DFT results

Formula	Space group	Functional	Result
Ti₃Al₅	Pmm2	PET-MAD-S 1.6 (machine-learned potential)	unit cell volume (Z = 1) 130.4 Å³
α-quartz-type BPO₄	-	r2SCAN	cell volume V (18 atoms) 172.6 Å³
Bi₂O₃	Fd-3m	r2SCAN	unit cell volume (80 atoms) 1450 Å³
Li₂Fe₂TeO₆	C2/m	PBE+U	volume of the conventional unit cell (Z = 2) 253.7 Å³; volume per atom 11.53 Å³